1. KLiCu2Si4O10F2 (space group P-1): r2SCAN+U, with faces that a learned potential relaxed and DFT didn't formation energy of a 5 nm particle, from slabs that a learned potential relaxed and DFT didn't -2.578 eV per atom